Computed values

r2SCAN run on keutschite (AgCu2AsS4) finished: volume of the unit cell (Z = 2) = 311.2 Å³, volume per atom = 19.45 Å³
PET-OMat-S (machine-learned potential) run on CaFeN3 (Cmcm) finished: unit cell volume (Z = 4) = 250.0 Å³
r2SCAN run on WZnAl2 (I-4m2, tetragonal) finished: unit cell volume = 116.0 Å³, number of formula units Z = 2
r2SCAN run on Os2MnSi (Fm-3m) finished: cell volume (16 atoms) = 206.7 Å³